DFT results

PET-OMat-S (machine-learned potential) run on AlIn₅N₃P₃ [No. 156] finished: bulk modulus = 82 GPa
r²SCAN run on InY₂La₃ [No. 2] finished: bulk modulus = 36 GPa
r²SCAN run on Ga₄PtLa [No. 63] finished: bulk modulus = 90 GPa
PBEsol run on TaPtAl [F-43m] finished: bulk modulus = 190 GPa